With PET-OMat-S (machine-learned potential), we obtain for hexagonal Ti2YN [P6_3/mmc, no. 194] a cell volume V of 133.7 Å³, a number of atoms in the cell of 8 and a volume per atom of 16.72 Å³. Calculations on tetragonal MgScZnPt [P4mm, no. 99] with rSCAN yield a cell volume V (Z = 1) of 69.77 Å³. Calculations on CsRbLi2Cl4 [Amm2] with PET-OMat-S (machine-learned potential) yield a cell volume V (16 atoms) of 466.6 Å³. Calculations on tetragonal Y2BiO2 [I4/mmm, no. 139] with WC yield a cell volume V (10 atoms) of 197.6 Å³. With DFT (PBEsol), we obtain for tetragonal GdNbO4 (gadolinium niobate) [I4_1/amd, no. 141] a cell volume V (24 atoms) of 355.1 Å³ and a volume per atom of 14.80 Å³. Calculations on Sc2In2S [R-3m] with DFT (PBEsol) yield a cell volume V (hexagonal axes, 15 atoms) of 327.1 Å³ and a volume per atom of 21.81 Å³. Calculations on trigonal PbRu2O6 [P-31m, no. 162] with DFT (r2SCAN) yield a cell volume V (9 atoms) of 119.8 Å³. Calculations on hexagonal Y4SbAsS3 [P-6m2, no. 187] with DFT (r2SCAN) yield a cell volume V of 236.6 Å³, a number of atoms in the cell of 9 and a volume per atom of 26.29 Å³. Calculations on Fe4AlSi3 [R3] with DFT (r2SCAN) yield a cell volume V (hexagonal axes, 24 atoms) of 272.6 Å³ and a volume per atom of 11.36 Å³. With DFT (r2SCAN), we obtain for orthorhombic Ga6P2As3Sb [Pmm2, no. 25] a cell volume V (Z = 1) of 273.4 Å³. With SevenNet-0+D3(BJ) (machine-learned potential), we obtain for tetragonal Ba5Bi2OS [P4/mmm, no. 123] a cell volume V (9 atoms) of 335.9 Å³. With SevenNet-l3i5 (machine-learned potential), we obtain for MgCd4O5 [I4/m] a cell volume V of 258.6 Å³, a number of formula units Z of 2 and a volume per atom of 12.93 Å³. Calculations on monoclinic SrGa4O7 [C2/c, no. 15] with DFT (r2SCAN) yield a cell volume V (Z = 4) of 683.0 Å³. With DFT (r2SCAN), we obtain for trigonal ScHf2N3 [P-3m1, no. 164] a cell volume V of 69.06 Å³ and a number of atoms in the cell of 6. Calculations on monoclinic NaTlSb2S4 [C2/m, no. 12] with DFT (PBEsol) yield a cell volume V (Z = 2) of 381.3 Å³ and a volume per atom of 23.83 Å³. With BEEF-vdW, we obtain for NaTl-type LiIn a cell volume V of 335.8 Å³ and a number of atoms in the cell of 16. With DFT (PBEsol), we obtain for B20 nickel monosilicide a cell volume V (8 atoms) of 89.20 Å³. Calculations on trigonal BaIrSiO6 [P312, no. 149] with DFT (r2SCAN) yield a cell volume V of 124.6 Å³ and a number of formula units Z of 1. Calculations on monoclinic Ta10CoIr [C2/m, no. 12] with DFT (r2SCAN) yield a cell volume V of 408.2 Å³ and a number of atoms in the cell of 24. Calculations on orthorhombic Ho2CuSb4 [Amm2, no. 38] with r2SCAN+rVV10 yield a cell volume V of 372.8 Å³ and a number of atoms in the cell of 14. Calculations on monoclinic GaAlSe3 [Cm, no. 8] with DFT (PBEsol) yield a cell volume V of 442.5 Å³ and a number of atoms in the cell of 20. With MACE-MPA-0 (machine-learned potential), we obtain for Co2Al5 [R-3m] a cell volume V (hexagonal axes) of 292.1 Å³, a number of formula units Z of 3 and a volume per atom of 13.91 Å³. With DFT (r2SCAN), we obtain for monoclinic TiSeO5 [C2/c, no. 15] a cell volume V (28 atoms) of 377.2 Å³. With MACE-MPA-0 (machine-learned potential), we obtain for orthorhombic NbRu2Al6 [Fmmm, no. 69] a cell volume V (Z = 4) of 524.6 Å³ and a volume per atom of 14.57 Å³.